Calculated properties

YErPd2As2P2 in P4mm, 1 + 1 superlattice | MACE-MPA-0 (machine-learned potential) | highest zone-center phonon frequency of the computed cell: 236.7 cm-1
YPt2Si in Cmcm | r2SCAN | mean interband ε″ (800–2500 nm): 16
RhIrSi in F-43m | r2SCAN | per-atom electron population of the occupied Rh(4d) states: 8.4 | DOS-weighted average of E − EF over occupied Rh 4d states: -2.60 eV | per-atom electron population of the occupied Ir(5d) states: 8.1 | DOS-weighted average of E − EF over occupied Ir 5d states: -2.84 eV | per-atom electron population of the occupied Si(3p) states: 2.7 | DOS-weighted average of E − EF over occupied Si 3p states: -4.60 eV
Al3Cd/amorphous zirconia | r2SCAN with HSE06 band edges (remark: a learned potential made the glass; doubtful) | p-type Schottky barrier height: 4.297 eV
crystalline Hf3WC4/amorphous hafnium silicate, with 7 O/nm² at the interface | r2SCAN with HSE06 band edges (remark: a learned potential made the glass; doubtful) | p-type Schottky barrier height: 4.352 eV
Cu2AgAu2Al2 in C2/m | r2SCAN | shear elastic modulus: 36.0 GPa | E-modulus: 98.9 GPa | Poisson's ratio: 0.37 | density: 10.9 g/cm3 | bulk modulus B: 128 GPa | AU: 3.1
Cu4Hf7S16 in R-3m | r2SCAN+rVV10 | atomic volume: 20.4 Å3/atom
YSc2Mg9 in R-3m | r2SCAN | density of electronic states at εF: 0.77 per eV per atom
Al2Zr2Se3S3 in Pm | MACE-MPA-0 (machine-learned potential) | E_f: -1.07 eV/atom
scheelite-type barium molybdate(VI) in I41/a, v_O defect | r2SCAN with HSE06 band edges (remark: further charges may be stable) | number of singly occupied orbitals in the +2 charge state: 0.00 | number of singly occupied orbitals in the 0 charge state: 0.00 | number of singly occupied orbitals in the -1 charge state: 1
HfPdSi in P-62m | r2SCAN | density of electronic states at εF: 0.36 per eV per atom
BaBiF6 in C2/m | r2SCAN+D3(BJ) | E_f: -2.97 eV/atom
orthorhombic-I zirconium oxide in Pbca, v_Zr defect | r2SCAN with HSE06 band edges (remark: further charges may be stable) | 300 K emission peak width (FWHM) for capture of a CBM electron by the -1 charge state: 0.81 eV
ZrSnO4 in Cmmm | HSE06 | maximum first-shell Zr–neighbour separation r_max: 2.108 Å
ZrCoNiSi2 in I-4m2 | r2SCAN | K0: 181 GPa
Si11C in P3m1, As_Si defect (site 4 of 11), 9.09% As doping | HSE06 | DOS near EF (about ±0.4 eV): 0.242 states/eV per atom